rVV10 predicts that orthorhombic Sc2S2BrI (Pmm2, orthorhombic) has a conventional cell volume of 165.4 Å³ and a number of formula units Z of 1.
EAM (force field) gives orthorhombic TiTaPt2AlCu3 (Pmm2, orthorhombic) (remark: doubtful: it relaxed to a cell whose proportions differ from the given one's by over 8%) a unit cell volume (8 atoms) of 113.4 Å³.
r²SCAN predicts that rhombohedral CdGa4Sb4Te (R3m, rhombohedral) has a unit cell volume (hexagonal axes) of 899.9 Å³ and a number of formula units Z of 3.
HSE06 gives orthorhombic In3GaSbAs3 (Amm2, orthorhombic) a volume of the unit cell of 457.3 Å³, a number of formula units Z of 2 and a volume per atom of 28.58 Å³.
PET-OMat-S (machine-learned potential) gives tetragonal InAlN2 (I-42d, tetragonal) a volume of the unit cell of 209.0 Å³ and a number of formula units Z of 4.
SevenNet-0+D3(BJ) (machine-learned potential) gives monoclinic BaSbCl (Cc, monoclinic) (remark: doubtful: it relaxed to a cell whose proportions differ from the given one's by over 8%) a conventional cell volume (Z = 4) of 441.6 Å³.
r²SCAN gives tetragonal PtPb2 (I4/mcm, tetragonal) a unit cell volume (Z = 4) of 285.8 Å³ and a volume per atom of 23.81 Å³.
PBE gives T′-La2PdO4 (I4/mmm, tetragonal) a unit cell volume (14 atoms) of 209.8 Å³ and a volume per atom of 14.99 Å³.
HSEsol predicts that hexagonal Hg3AsS4Cl (P6_3mc, hexagonal) has a volume of the conventional unit cell of 434.0 Å³ and a number of atoms in the cell of 18.
PET-MAD-S 1.6 (machine-learned potential) gives KSbSe2 (P2/c) a conventional cell volume (16 atoms) of 530.9 Å³.
r2SCAN+rVV10 predicts that tetragonal Rb2TaCl6 (I4/mmm, tetragonal) has a conventional cell volume (18 atoms) of 493.7 Å³ and a volume per atom of 27.43 Å³.
PBE+D3(BJ) predicts that trigonal ZrTiSe2S2 (P3m1, trigonal) has a cell volume V of 253.4 Å³ and a number of formula units Z of 2.